Computed values

Formula, Space group, Method, Result
NiAl, P2₁3, MACE-MPA-0 (machine-learned potential), cell volume (8 atoms) 98.18 Å³
GaAlHfS₅, P3̄m1, r2SCAN+rVV10, volume of the unit cell (Z = 2) 335.0 Å³; volume per atom 20.94 Å³